Computed values

r²SCAN gives Mg2Zn3Al in R-3m a colour parameter L* of 91, a CIELAB a* (+ red, − green) of 0.00, a CIELAB b* of -1 and a C* value in CIELAB color space of 1.

r²SCAN+rVV10 predicts that C13H8CuN4O6 in P-1 has a hole mass along an axis tilted 20° from [011] of 6.4 mₑ, a hole mass along an axis tilted 5° from [11−1] of 11 mₑ and a mh at 20° to the (100) plane normal of 20 mₑ.

r²SCAN+rVV10 gives VTl5O5 in P1 a ρ_calc of 8.60 g/cc, a formation energy ΔEcp relative to the most competing phases of 21 meV/atom and an E_coh per atom of 4.21 eV/atom.

r²SCAN+rVV10 predicts that Zn2HgMgSe4 in I-42m (at 300 K) has a phonon frequency below which 50% of the heat is carried of 29 1/cm and a phonon frequency below which 90% of the heat is carried of 101 1/cm.

r²SCAN gives a (100)-oriented strontium yttrium oxide surface in Cmcm (SrY2O4 termination above SrY2O4) a surface energy γ of 1.61 J/m^2.

r²SCAN predicts that Zn11CuLa in C2/m has a Drude plasma frequency of 5.25 eV, an rms Fermi velocity ⟨v_F²⟩^(1/2) of 8.34 ×10⁵ m/s, a product of resistivity and mean free path of 15.9 ×10⁻¹⁶ Ω m², a minimum unscreened plasma frequency of 4.43 eV, a maximum Drude plasma frequency of 6.41 eV and a best-axis ρλ of 11.6 ×10⁻¹⁶ Ω m².

HISS predicts that a neutral Zr vacancy (site 1 of 2) in Zr3TiN4 in I4/mmm (32-atom cell) has an average DOS within approximately ±0.4 eV of the Fermi level of 0.263 states/eV per atom.

r²SCAN predicts that Ir2NiFe in I4/mmm has a Fe 3d partial density of states at the Fermi level per eV per Fe atom of 0.32, a Ni 3d partial density of states at the Fermi level per eV per Ni atom of 0.49 and an Ir 5d partial density of states at the Fermi level per eV per Ir atom of 0.62.

PET-MAD-S 1.6+D3(BJ) (machine-learned potential) predicts that beta-lead dioxide (+0.5% biaxial strain in the (110) plane) has a frequency of the lowest Γ-point optical mode (negative values denote imaginary frequencies) of 29.33 1/cm.

r²SCAN predicts that Ru3HoB2 in P6/mmm has a 450 nm reflectance of 44 %, a 550 nm reflectance of 44 %, a 633 nm reflectance of 62 % and a 650 nm reflectance of 64 %.

r²SCAN+rVV10 with HSE06 band edges gives As on Al's site in K3Al2As3 in P21/m (in the growth that favours it most) (remark: further charges may be stable) a defect formation energy E^f for a mid-gap Fermi level of 1.32 eV.

r²SCAN predicts that InAsO4·H2O in P-1 has an electron effective mass along a direction 24° from [01−1] of 0.34 mₑ, an electron effective mass along a direction 16° from [1−1−1] of 0.39 mₑ and an electron effective mass along a direction 13° from [111] of 0.43 mₑ.

HSE06 gives WH2Br6 in C2/c a calculated band gap Eg of 1.31 eV.

r²SCAN with HSE06 band edges gives a Cd-on-Li antisite defect (Cd_Li) in CdLi2SiS4 in Pmn21 (in the growth that favours it most) a formation energy in the +1 charge state with the Fermi level at the valence band maximum of -1.94 eV and a formation energy in the -1 charge state with the Fermi level at the valence band maximum of 5.37 eV.

PBEsol predicts that Tl3H2F in Immm (at 1.5 GPa) has a frequency of the lowest Γ-point optical mode (negative values denote imaginary frequencies) of -468.7 1/cm.

HSE06 predicts that Mg8CdMo15O32 in Cm (carriers: electrons) (remark: without spin-orbit coupling) has a smallest principal electron effective mass (HSE06) of 9.60 mₑ, an assured m*_DOS,e (HSE06) of 4.00 mₑ, an electron Fermi-surface complexity factor calculated with the HSE06 hybrid functional of 0.2, an assured Fermi surface complexity factor for electrons from HSE06 of 0.2, a HSE06 minimum direct CB1–CB2 splitting near the CBM of 1.54 eV and a min[E_CB2(k) − E_CB1(k)] for k near the CBM (HSE06, up to 5 eV) of 1.54 eV.

r²SCAN gives PtMg3La in P21/m a density of electronic states at εF of 0.46 per eV per atom.

r²SCAN+SOC predicts that Cd3MgS4 in P-43m has a r2SCAN band gap with spin-orbit coupling of 2.13 eV.

r²SCAN gives a (151)-oriented TiGeSi surface in Cmcm an electron work function of 4.41 eV.

r²SCAN predicts that Sn4Cu2Pd in R-3m (remark: metallic, and in good metals electrons carry most of the heat) has a bulk/shear modulus ratio of 2.74, a longitudinal speed of sound of 3.96 km/s, a transverse sound velocity of 1.96 km/s, a mean sound speed of 2.20 km/s, a T_Debye of 240 K and a minimum phonon thermal conductivity of 0.59 W/(m·K).

r²SCAN predicts that TaFe4Ni in F-43m has a ⟨V_Bader⟩(Ta) of 14.4 Å3, a ⟨V_Bader⟩(Fe) of 11.9 Å3 and a ⟨V_Bader⟩(Ni) of 13.2 Å3.

r²SCAN gives Y17SbB36 in R-3m a length of lattice vector a of 9.829 Å and a length of lattice vector c of 23.41 Å.

r²SCAN+U+rVV10 predicts that PuMnKBr6 in P-31c has a calculated lowest direct bandgap of 1.12 eV and a calculated SOC-corrected band gap of 0.90 eV.

r²SCAN with HSE06 band edges gives TiRe deposited on 3C-SiC(001) (remark: this method failed its lab check) an n-type SBH of -0.23 eV and a p-type SBH of 2.45 eV.

HSE06 predicts that an Al–Al defect pair (Al_B–Al_B) in h-boron nitride has a magnetic moment (q = +1) of 1 Bohr magnetons.

PBEsol predicts that Ba2GaO3Br in P4/nmm has an average electron effective mass of 0.34 mₑ.

HSE06 gives Cu3YSi2 in Cmmm a formation energy from the elements of -0.39 eV/atom.

rVV10 gives CoFeS2 in P-4m2 a frequency of the lowest Γ-point optical mode (negative values denote imaginary frequencies) of 223.0 1/cm.

PBEsol gives PtHfGe2 in P4/nmm a C33 of 217.1 GPa, a C44 of 79.51 GPa, a Poisson's ratio (Voigt–Reuss–Hill average) of 0.297, a longitudinal sound speed in the polycrystalline material of 4.301 km/s, a transverse sound velocity vt of the polycrystalline aggregate of 2.311 km/s and an elastic Debye temperature θD of 300.5 K.

Boltzmann equation in PET-MAD, on a structure that the potential relaxed and DFT didn't predicts that GaAuO2 in R-3m (temperature: 300, grain: 50) has a MLIP-BTE ⟨κ_lat⟩ at room temperature of 22.99 W/(m·K), a maximum directional lattice thermal conductivity κ_lat at room temperature (BTE with MLIP force constants) of 30.65 W/(m·K), a phonon thermal conductivity κph in the direction where it is lowest, from the Boltzmann equation with an ML potential at room temperature of 19.16 W/(m·K), a max-to-min anisotropy ratio of the phonon thermal conductivity at room temperature from BTE calculations with a machine-learned force field of 1.60, an orientation-averaged phonon thermal conductivity at room temperature excluding phonon-isotope scattering (BTE with MLIP force constants) of 23.10 W/(m·K) and a MLIP-predicted mean relative line width of the phonon modes at room temperature from the Peierls-Boltzmann equation of 1.55 %.

r²SCAN predicts that TlSeO3 in P21/c has a Tl 6s PDOS per atom integrated over occupied states of 1.3, an occupied Tl 6s band center relative to the valence band maximum of -3.67 eV, a Tl 6p PDOS per atom integrated over occupied states of 0.7, an occupied Tl 6p band center relative to the valence band maximum of -3.76 eV, a Se 4p PDOS per atom integrated over occupied states of 2.1 and an occupied Se 4p band center relative to the valence band maximum of -5.04 eV.

HSE06 gives CsCdGaF6 in Pnma a volume of 16.7 Å³ per atom.